Computed values

MACE-MPA-0 (machine-learned potential) predicts that CrCoAs2 (Pmc21) has a volume of the unit cell of 114.0 Å³ and a number of formula units Z of 2.
LDA predicts that VBiO₃ (Pm-3m) (remark: not the ground state; doubtful) has a unit cell volume (5 atoms) of 56.08 Å³ and a volume per atom of 11.22 Å³.
r²SCAN+rVV10 gives ordered Ta₂Se₀.₅S₀.₅ (P4mm) a unit cell volume (6 atoms) of 107.2 Å³.
BEEF-vdW predicts that 1T-SiTe2 (P-3m1) has a unit cell volume of 88.21 Å³, a number of atoms in the cell of 3 and a volume per atom of 29.40 Å³.
PET-OMAD-S (machine-learned potential) gives In3GaPSb3 (Pmm2) a unit-cell volume of 244.4 Å³ and a number of atoms in the cell of 8.
MACE-MPA-0 (machine-learned potential) gives In₂GeSiO₇ (Cm) a volume of the conventional unit cell of 284.9 Å³ and a number of formula units Z of 2.
r²SCAN gives W₄Ru₃Ir (Fmm2) a conventional cell volume (Z = 4) of 474.6 Å³.
rVV10 gives TeCl₃ (Cm) a cell volume (Z = 4) of 470.7 Å³.
PBE predicts that rock-salt LuTe (Fm-3m) has a cell volume of 221.0 Å³, a number of atoms in the cell of 8 and a volume per atom of 27.63 Å³.
SG4 gives Ti₆TeSe (Pm-3) a unit cell volume of 128.6 Å³ and a number of formula units Z of 1.
r²SCAN gives CdSnAsSb (I212121) a volume of the conventional unit cell (Z = 4) of 505.7 Å³.
r²SCAN predicts that GdPtAl (Pnma) has a unit cell volume of 239.4 Å³ and a number of formula units Z of 4.
r²SCAN predicts that Ba(BrO₃)₂ (barium bromate) (Fdd2) has a unit-cell volume (72 atoms) of 1306 Å³.
r²SCAN predicts that WMoRuCo₃ (R3m) has a cell volume (hexagonal axes) of 232.2 Å³, a number of formula units Z of 3 and a volume per atom of 12.90 Å³.
PBEsol gives V₄C₂SnGe (P-6m2) a volume of the unit cell of 98.52 Å³ and a number of formula units Z of 1.
HSE06+D3 predicts that CS2 (Cmce) has a unit cell volume (Z = 4) of 354.2 Å³.